We ran PBE0 on HfSnO₄ (No. 26) and found that its cell volume is 165.6 Å³, its number of atoms in the cell is 12 and its volume per atom is 13.80 Å³.
When V2RhSi2 (P4/mbm) is calculated with PET-OMat-S (machine-learned potential), the cell volume (Z = 2) is 134.5 Å³.
When InGa₅P₄As₂ (No. 156) is calculated with PBEsol, the cell volume (12 atoms) is 261.3 Å³.
We ran r2SCAN on Ni5InAl4 (P4/mmm) and found that its cell volume is 124.1 Å³ and its number of atoms in the cell is 10.
We ran r2SCAN on Ru₃Ge (No. 62) and found that its cell volume (Z = 4) is 221.0 Å³ and its volume per atom is 13.81 Å³.
We ran r2SCAN on MnNiAl (No. 74) and found that its cell volume (Z = 4) is 157.9 Å³.
When hexagonal La₂O₂S is calculated with BLYP, the cell volume (Z = 1) is 104.0 Å³.
We ran r2SCAN+rVV10 on Cs₃Ag₃BiAs (No. 160) and found that its cell volume (hexagonal axes) is 839.8 Å³ and its number of formula units Z is 3.
We ran PBE on CdZn₃STe₃ (No. 25) and found that its cell volume is 227.3 Å³ and its number of formula units Z is 1.
When CaAg₂Si₂ (No. 69) is calculated with PET-MAD-S 1.6 (machine-learned potential), the cell volume (Z = 4) is 381.2 Å³.
We ran r2SCAN on Ta₂W₂Co₂PbSn (No. 139) and found that its cell volume is 575.0 Å³ and its number of formula units Z is 4.
We ran optB86b-vdW on Ti₂GaC (No. 166) and found that its cell volume (hexagonal axes) is 162.3 Å³ and its number of atoms in the cell is 12.
We ran r2SCANh on Al₂GeTe (No. 122) and found that its cell volume (16 atoms) is 425.6 Å³.
When ZrCr₃N₄ (No. 166) is calculated with SevenNet-l3i5 (machine-learned potential), the cell volume (hexagonal axes, 24 atoms) is 231.7 Å³ and the volume per atom is 9.654 Å³.
When YNiPt₄ (No. 65) is calculated with PET-OMat-S (machine-learned potential), the cell volume is 208.1 Å³ and the number of formula units Z is 2.
We ran r2SCAN+SOC on Pd4Cd3Al (I4/mmm) and found that its cell volume is 260.1 Å³ and its number of atoms in the cell is 16.
We ran PBEsol on Cr3FeCo4 (P2/m) and found that its cell volume is 164.0 Å³ and its number of formula units Z is 2.
When Pd3Cu (Pmmm) is calculated with rMS-RPBEl, the cell volume (4 atoms) is 56.24 Å³ and the volume per atom is 14.06 Å³.
When KTcO(AsO₄) (No. 15) is calculated with r2SCAN, the cell volume (Z = 4) is 425.0 Å³ and the volume per atom is 13.28 Å³.
We ran r2SCAN on SrAg₂SiSe₄ (No. 40) and found that its cell volume (Z = 4) is 795.5 Å³.
When Ba₃CaF₈ (No. 221) is calculated with r2SCAN, the cell volume is 216.8 Å³ and the number of formula units Z is 1.
We ran r2SCAN on CaYNiGa₃ (No. 119) and found that its cell volume (24 atoms) is 489.8 Å³.
We ran PBEsol on CuNiSeTe (No. 160) and found that its cell volume (hexagonal axes, Z = 3) is 205.0 Å³.
We ran HSEsol on Cs2SnGeCl6 (Fm-3m) and found that its cell volume is 1235 Å³ and its number of formula units Z is 4.